First-principles data

monoclinic PtNiSb4 [P2/m] was studied in r²SCAN, where its single-crystal elastic constant C44 equals 40.5 GPa, its single-crystal elastic constant C55 equals 72.8 GPa, its single-crystal elastic constant C66 equals 60.2 GPa, its single-crystal elastic constant C15 equals 1.2 GPa, its single-crystal elastic constant C25 equals 4.8 GPa and its single-crystal elastic constant C35 equals -2.8 GPa. Within r²SCAN, tetragonal Zn2ZrLa [P4/mmm] is found to have a single-crystal elastic constant C11 of 97.4 GPa, a single-crystal elastic constant C12 of 61.7 GPa, a single-crystal elastic constant C13 of 61.3 GPa, a single-crystal elastic constant C33 of 107 GPa, a single-crystal elastic constant C44 of 39.0 GPa and a single-crystal elastic constant C66 of 62.5 GPa. GaAl2As3 [Cc] was studied in r²SCAN, where its single-crystal elastic constant C44 equals 40.7 GPa, its single-crystal elastic constant C55 equals 40.5 GPa, its single-crystal elastic constant C66 equals 49.7 GPa, its single-crystal elastic constant C15 equals 12.9 GPa, its single-crystal elastic constant C25 equals -12.8 GPa and its single-crystal elastic constant C35 equals 0.0 GPa. Within r²SCAN, tetragonal Sn4VMg [I4/mcm] is found to have a single-crystal elastic constant C11 of 107 GPa, a single-crystal elastic constant C12 of 40.9 GPa, a single-crystal elastic constant C13 of 38.8 GPa, a single-crystal elastic constant C33 of 114 GPa, a single-crystal elastic constant C44 of 32.5 GPa and a single-crystal elastic constant C66 of 34.7 GPa. monoclinic CoY2Si2 [C2/m] was studied in r²SCAN, where its single-crystal elastic constant C11 equals 165 GPa, its single-crystal elastic constant C12 equals 70.2 GPa, its single-crystal elastic constant C13 equals 46.7 GPa, its single-crystal elastic constant C22 equals 198 GPa, its single-crystal elastic constant C23 equals 49.3 GPa and its single-crystal elastic constant C33 equals 199 GPa. Within r²SCAN, Fe5Ga3 [Cmmm] is found to have a single-crystal elastic constant C44 of 123 GPa, a single-crystal elastic constant C55 of 105 GPa and a single-crystal elastic constant C66 of 62.4 GPa. monoclinic Pt2Co5 [C2/m] was studied in r²SCAN, where its single-crystal elastic constant C46 equals -3.9 GPa. monoclinic Zn2Zr4S [C2/m] was studied in r²SCAN, where its single-crystal elastic constant C44 equals 75.7 GPa, its single-crystal elastic constant C55 equals 56.5 GPa, its single-crystal elastic constant C66 equals 84.7 GPa, its single-crystal elastic constant C15 equals -4.6 GPa, its single-crystal elastic constant C25 equals 6.6 GPa and its single-crystal elastic constant C35 equals -5.5 GPa. orthorhombic AlPdYb [Pnma] was studied in r²SCAN, where its single-crystal elastic constant C44 equals 53.4 GPa, its single-crystal elastic constant C55 equals 32.6 GPa and its single-crystal elastic constant C66 equals 30.9 GPa. Sc3Mn2PtGe3 [Amm2] was studied in r²SCAN, where its single-crystal elastic constant C44 equals 71.1 GPa, its single-crystal elastic constant C55 equals 84.5 GPa and its single-crystal elastic constant C66 equals 76.9 GPa. orthorhombic TiInSr2S5 [Cmc21] was studied in r2SCAN and HSE06, where its single-crystal elastic constant C11 equals 111 GPa, its single-crystal elastic constant C12 equals 27.0 GPa, its single-crystal elastic constant C13 equals 31.5 GPa, its single-crystal elastic constant C22 equals 72.6 GPa, its single-crystal elastic constant C23 equals 35.4 GPa and its single-crystal elastic constant C33 equals 75.7 GPa. Within r2SCAN+rVV10, Cu2HgGeTeSe3 [Cm] is found to have a single-crystal elastic constant C46 of -0.8 GPa. NbFe4Cu [F-43m] was studied in r²SCAN, where its single-crystal elastic constant C11 equals 200 GPa, its single-crystal elastic constant C12 equals 79.4 GPa and its single-crystal elastic constant C44 equals 106 GPa. Within r²SCAN, monoclinic Au2Cu8Ni [C2/m] is found to have a single-crystal elastic constant C44 of 68.0 GPa, a single-crystal elastic constant C55 of 33.0 GPa, a single-crystal elastic constant C66 of 78.3 GPa, a single-crystal elastic constant C15 of -18.8 GPa, a single-crystal elastic constant C25 of 3.2 GPa and a single-crystal elastic constant C35 of 14.3 GPa. WMoCo2P4 [P-6m2] was studied in r²SCAN, where its single-crystal elastic constant C11 equals 363 GPa, its single-crystal elastic constant C12 equals 142 GPa, its single-crystal elastic constant C13 equals 146 GPa, its single-crystal elastic constant C33 equals 432 GPa and its single-crystal elastic constant C44 equals 167 GPa. orthorhombic Zn2Pt3Ti3 [Immm] was studied in r²SCAN, where its single-crystal elastic constant C44 equals 135 GPa, its single-crystal elastic constant C55 equals 120 GPa and its single-crystal elastic constant C66 equals 85.9 GPa. Within r²SCAN, AuGe13Si17P [Pm] is found to have a single-crystal elastic constant C11 of 143 GPa, a single-crystal elastic constant C12 of 54.4 GPa, a single-crystal elastic constant C13 of 59.3 GPa, a single-crystal elastic constant C22 of 170 GPa, a single-crystal elastic constant C23 of 29.6 GPa and a single-crystal elastic constant C33 of 167 GPa. orthorhombic RhAlCa2O5 [Cmc21] was studied in r²SCAN, where its single-crystal elastic constant C11 equals 291 GPa, its single-crystal elastic constant C12 equals 89.5 GPa, its single-crystal elastic constant C13 equals 57.4 GPa, its single-crystal elastic constant C22 equals 354 GPa, its single-crystal elastic constant C23 equals 98.1 GPa and its single-crystal elastic constant C33 equals 126 GPa. Within r²SCAN, LaRh2Ga3 [P6/mmm] is found to have a single-crystal elastic constant C11 of 142 GPa, a single-crystal elastic constant C12 of 110 GPa, a single-crystal elastic constant C13 of 110 GPa, a single-crystal elastic constant C33 of 213 GPa and a single-crystal elastic constant C44 of 47.5 GPa. Ba3Lu2O5Te [P4/mmm] was studied in r²SCAN, where its single-crystal elastic constant C11 equals 156 GPa, its single-crystal elastic constant C12 equals 79.3 GPa, its single-crystal elastic constant C13 equals 42.9 GPa, its single-crystal elastic constant C33 equals 85.8 GPa, its single-crystal elastic constant C44 equals 37.4 GPa and its single-crystal elastic constant C66 equals 66.1 GPa. monoclinic Y2GeO5 [C2/c] was studied in r²SCAN, where its single-crystal elastic constant C11 equals 202 GPa, its single-crystal elastic constant C12 equals 63.4 GPa, its single-crystal elastic constant C13 equals 70.4 GPa, its single-crystal elastic constant C22 equals 161 GPa, its single-crystal elastic constant C23 equals 10.8 GPa and its single-crystal elastic constant C33 equals 145 GPa. Within r²SCAN, Ba2CuPoO6 [Fm-3m] is found to have a single-crystal elastic constant C11 of 182 GPa, a single-crystal elastic constant C12 of 103 GPa and a single-crystal elastic constant C44 of 81.8 GPa. Within r²SCAN, tetragonal Zn2SrBaF8 [I-4] is found to have a single-crystal elastic constant C11 of 87.6 GPa, a single-crystal elastic constant C12 of 56.6 GPa, a single-crystal elastic constant C13 of 45.8 GPa, a single-crystal elastic constant C33 of 82.3 GPa, a single-crystal elastic constant C44 of 18.5 GPa and a single-crystal elastic constant C66 of 23.1 GPa. Within r²SCAN, monoclinic Nd3Si2S8I [C2/c] is found to have a single-crystal elastic constant C46 of -2.2 GPa.